We ran SevenNet-l3i5 (machine-learned potential) on hexagonal Hf$_{4}$C$_{2}$AsS (P-6m2) and found that its cell volume is 123.8 Å³ and its number of formula units Z is 1.
When tetragonal BaSrYTaO$_{6}$ (I-4) is calculated with HSE06, the cell volume is 290.7 Å³ and the number of formula units Z is 2.
We ran PBEsol on trigonal Cr$_{2}$NCl (P3m1) (remark: doubtful) and found that its cell volume is 48.95 Å³, its number of formula units Z is 1 and its volume per atom is 12.24 Å³.
When monoclinic Rb$_{2}$BaZn$_{2}$S$_{4}$ (rubidium barium zinc sulfide) (C2/m) is calculated with r²SCAN+rVV10, the cell volume is 505.4 Å³, the number of atoms in the cell is 18 and the volume per atom is 28.08 Å³.
We ran SevenNet-l3i5+D3(BJ) (machine-learned potential) on orthorhombic Sn$_{3}$GeO$_{8}$ (Immm) and found that its cell volume is 280.9 Å³ and its number of formula units Z is 2.
We ran AM05 on tetragonal Sn$_{3}$STe$_{2}$ (I4/mmm) and found that its cell volume (12 atoms) is 346.2 Å³ and its volume per atom is 28.85 Å³.
We ran PBEsol on Sc2ZnSnO6 (P-6m2) and found that its cell volume is 119.7 Å³ and its number of formula units Z is 1.
We ran HSE06 on cubic ZnPo (F-43m) and found that its cell volume (Z = 4) is 256.4 Å³.
When tetragonal Ag$_{2}$CuAsS$_{4}$ (I-42m) is calculated with HSE06, the cell volume (Z = 2) is 342.1 Å³ and the volume per atom is 21.38 Å³.
We ran SevenNet-l3i5 (machine-learned potential) on rhombohedral CuAlF$_{6}$ (copper aluminum fluoride) (R-3) and found that its cell volume (hexagonal axes) is 275.7 Å³ and its number of atoms in the cell is 24.
When hexagonal NbW$_{3}$S$_{8}$ (niobium tungsten sulfide) (P-6m2) is calculated with GFN1-xTB (tight binding), the cell volume (12 atoms) is 203.2 Å³ and the volume per atom is 16.93 Å³.
When tetragonal Ca$_{2}$ScNi$_{7}$P$_{3}$ (calcium scandium nickel phosphide) (I-4m2) is calculated with r2SCAN, the cell volume (26 atoms) is 368.2 Å³.
When tetragonal ReSi$_{2}$ (rhenium silicide) (I4/mmm) is calculated with r2SCAN, the cell volume is 78.30 Å³ and the number of formula units Z is 2.
When Ti5Re3 (Pmm2) is calculated with r²SCAN+SOC, the cell volume is 125.7 Å³, the number of formula units Z is 1 and the volume per atom is 15.72 Å³.
We ran r²SCAN+D3(BJ) on trigonal ZnI$_{2}$ (zinc iodide) (P-3m1) and found that its cell volume is 96.08 Å³ and its number of atoms in the cell is 3.
When Pb3SSeTe (P3m1) is calculated with WC, the cell volume is 173.6 Å³ and the number of formula units Z is 1.